With vdW-DF-cx, we obtain for ilmenite LiNbO<sub>3</sub> (uniaxially strained by +1.5% along [1-100]) (remark: doubtful) a hole mass (harmonic mean over directions) of 1.797 m_e.